NbGe2 in I4/mmm by r2SCAN meta-GGA -> cell volume (Z = 2) 97.56 Å³
Sc5AlN6 in C2/m by r2SCAN meta-GGA -> unit cell volume (24 atoms) 261.7 Å³
alpha-Si3N4 by DFT (PBEsol) -> volume of the unit cell (28 atoms) 295.0 Å³
zinc-blende ZnO by r2SCAN meta-GGA -> volume of the conventional unit cell 94.32 Å³, number of atoms in the cell 8, volume per atom 11.79 Å³
K4Nb2S11 in Pca21 by r²SCAN+D3 -> unit cell volume (68 atoms) 1727 Å³
MgSnTe2 in P3m1 by BEEF-vdW -> cell volume V (4 atoms) 143.8 Å³
AgAl3 in P2/c by OFR2 -> volume of the conventional unit cell (8 atoms) 129.4 Å³
Pt3Pd4 in R3 by EAM (force field) -> unit cell volume (hexagonal axes) 308.5 Å³, number of atoms in the cell 21, volume per atom 14.69 Å³
Ir4Rh in I4/m by DFT (PBEsol) -> unit-cell volume (Z = 2) 139.3 Å³, volume per atom 13.93 Å³
Sr8Sn2Se3S in C2/m by r2SCAN meta-GGA -> unit-cell volume (28 atoms) 997.6 Å³
Al3InPAsSb2 in Amm2 by r2SCAN meta-GGA -> unit-cell volume (16 atoms) 426.4 Å³
MgTiIrO6 in P42nm by r²SCAN+U -> unit cell volume 192.4 Å³, number of atoms in the cell 18
HfSe2 in P21/c by PET-MAD-S 1.6 (machine-learned potential) -> volume of the conventional unit cell (Z = 4) 283.3 Å³
Co3Ni2Ag in P-6m2 by EAM (force field) -> volume of the conventional unit cell 73.50 Å³, number of atoms in the cell 6, volume per atom 12.25 Å³
LiZr3In4 in P4/mmm by DFT (PBEsol) -> cell volume V (Z = 1) 162.5 Å³
Sr2ZrRuO6 in P4/mmm by AM05 (remark: not the ground state) -> cell volume V 130.6 Å³, number of formula units Z 1, volume per atom 13.06 Å³
HfSc3Ga4Sb4 in I4mm by PET-MAD-S 1.6 (machine-learned potential) -> unit cell volume 531.8 Å³, number of atoms in the cell 24
PbZnS2 in R3m by PET-OMat-S (machine-learned potential) -> unit cell volume (hexagonal axes, Z = 3) 324.9 Å³
Cd2Ga8P8SeS in Pm by r2SCAN meta-GGA -> volume of the unit cell 427.4 Å³, number of formula units Z 1
Pb2Zn3SnS6 in P3m1 by r2SCAN meta-GGA (remark: doubtful: it relaxed to a cell whose proportions differ from the given one's by over 8%) -> unit-cell volume (Z = 1) 299.8 Å³, volume per atom 24.98 Å³
Co2CuAl3 in C2/m by DFT (PBEsol) -> unit-cell volume (24 atoms) 282.4 Å³, volume per atom 11.77 Å³
La2YMn4Sn4 in Immm by r2SCAN meta-GGA (remark: not the ground state) -> volume of the unit cell 531.5 Å³, number of formula units Z 2
Sr2Ti6O11N2 in C2/m by r2SCAN meta-GGA -> unit cell volume (Z = 2) 517.9 Å³
W5Si2 in Cmmm by r2SCAN meta-GGA -> volume of the unit cell 207.2 Å³, number of formula units Z 2
Lu5Zr3Co16 in P-4m2 by r2SCAN meta-GGA -> cell volume (24 atoms) 345.4 Å³, volume per atom 14.39 Å³
Ba4AsTe3 in Pm-3m by r2SCAN meta-GGA -> unit-cell volume 340.4 Å³, number of formula units Z 1
Ac3Co2Ni4B6C3 in I4/mmm by DFT (PBEsol) -> unit cell volume (36 atoms) 430.2 Å³
HAsO2 in Pna21 by HSE06 hybrid DFT -> unit cell volume (Z = 4) 279.2 Å³, volume per atom 17.45 Å³
Pd3Ag2Sn in P2/m by HSE06 hybrid DFT -> unit cell volume 99.95 Å³, number of atoms in the cell 6
CsAlTiO4 in F-43m by DFT (PBEsol) -> volume of the conventional unit cell (Z = 4) 554.4 Å³, volume per atom 19.80 Å³
ScHf3Te8 in C2/m by r²SCAN+D3(BJ) -> conventional cell volume 752.1 Å³, number of formula units Z 2
Ba3Cu2Al2F16 in P21 by r2SCAN meta-GGA -> unit cell volume 618.7 Å³, number of formula units Z 2